DFT results

Compound & Symmetry & System & Theory & 50% quantile of the κ_L-weighted phonon frequency distribution for a 100 nm grain size [cm⁻¹] & 90% quantile of the κ_L-weighted phonon frequency distribution for a 100 nm grain size [cm⁻¹] \\
\hline
Y4C7 & P21/c & at 600 K & r2SCAN meta-GGA & 77 & 210 \\
monoclinic BaSb2S4 & P21/c, monoclinic & at T = 300 K & r2SCAN+rVV10 & 27 & 84 \\
tetragonal Mg6ZnVO8 & P4/mmm, tetragonal & at T = 600 K & r2SCAN+U & 161 & 387 \\
Ba3Mg2Sb4 & C2/m & at 600 K & r2SCAN+rVV10 & 46 & 85 \\